DFT results

HfInPd2 (Fm-3m) by revPBE+D3 -> enthalpy of formation -0.70 eV atom⁻¹
orthorhombic CsPbBr3 (Pnma) by LAK (remark: it relaxed far from the starting structure) -> elastic modulus C33 18.6 GPa, elastic modulus C44 5.8 GPa, elastic modulus C66 7.4 GPa
F5KMg2S2Sr2 (I4/mmm) by r²SCAN+rVV10 -> volume 16.1 Å³/atom
Mg3SeTe2 (Cc), N atom occupying a Se lattice site, at the chemical potential limit most favorable to the defect by r²SCAN+rVV10 with HSE06 band edges (remark: further charges may be stable) -> E_form (E_F at midgap) 1.17 eV
La2S3 (Pnma), Mg on La's site, site 4c at 0.26 0.25 0.96, in the growth that favours it most by r²SCAN+rVV10 with HSE06 band edges -> defect formation energy at the valence band maximum (q = +1) 1.03 eV, defect formation energy at the valence band maximum (q = 0) 1.64 eV, defect formation energy at the valence band maximum (q = -1) 2.40 eV
Au2Ni2Y5 (Cmce) by DFT-r2SCAN -> EFG tensor eigenvalue V_zz for Ni -1.03 ×10²¹ V/m², EFG asymmetry (Ni) 0.08, absolute value of eQV_zz/h at the nickel nucleus 4.05 MHz, Ni NQR frequency ν_NQR (highest line) 2.03 MHz
BaCa2PdSr (P4/mmm) by DFT-r2SCAN -> Ba 5p PDOS per atom integrated over occupied states 6.0, occupied Ba 5p band center relative to the Fermi level -14.05 eV, Pd 4d PDOS per atom integrated over occupied states 9.7, occupied Pd 4d band center relative to the Fermi level -3.01 eV
Hf4InSn (Cmmm) by DFT-r2SCAN -> volume 21.6 Å³/atom
Cu2Te3Tl (Cc) by r²SCAN+rVV10 -> mass density 6.97 g/cm3, formation energy ΔE_cp relative to the most competing phases 34 meV atom⁻¹, cohesive energy E_c 3.14 eV atom⁻¹, DOS(E_F) 0.41 per eV per atom
Co(IO3)2 (P21), at 300 K by DFT-r2SCAN -> cutoff frequency for 50% of the phonon heat transport 41 cm^-1, cutoff frequency for 90% of the phonon heat transport 101 cm^-1
RhRu/amorphous SiO2 interface by r²SCAN with HSE06 band edges (remark: a learned potential made the glass; doubtful) -> hole Schottky barrier 4.911 eV
Ni3PdPt (C2/m) by DFT (LDA) -> electronic DOS in a window of about ±0.4 eV centered on the Fermi energy 1.604 states/eV per atom, spin polarisation in the vicinity of the Fermi level -48.77 %, maximum site-projected spin moment 0.728 μ_B
CaCdO6Si2 (P-1) by DFT-r2SCAN -> theoretical smallest direct gap 4.32 eV
O8Sn3Ti (Immm), Dy atom occupying a Sn lattice site, Wyckoff position 2b at (0, 0.5, 0.5) by r²SCAN with HSE06 band edges (remark: further charges may be stable) -> zero-phonon line (ZPL) for electron capture at q = 0 3.22 eV, relaxation energy E_rel (electron capture, initial charge 0) 1.10 eV, mean phonon energy ħω for electron capture at q = 0 54 meV, Huang–Rhys factor (lower bound) for electron capture in the 0 charge state 20.3, classical activation energy for non-radiative electron capture by a centre of charge 0 1.02 eV, free-to-bound emission peak (radiative electron capture, initial q = 0) 2.12 eV
CrF4Na (P2_1/c) by r²SCAN+U -> vibrational Helmholtz energy A_vib at 50 K 55 meV atom⁻¹, vibrational Helmholtz energy A_vib at 100 K 53 meV atom⁻¹, vibrational Helmholtz energy A_vib at 200 K 42 meV atom⁻¹, vibrational Helmholtz energy A_vib at 298 K 22 meV atom⁻¹, vibrational Helmholtz energy A_vib at 600 K -76 meV atom⁻¹, vibrational Helmholtz energy A_vib at 1000 K -264 meV atom⁻¹
CsNaTlPO4 (I-4) by MACE-MPA-0 (machine-learned potential) -> lowest zone-centre optic mode frequency (negative when imaginary) -53.84 cm^-1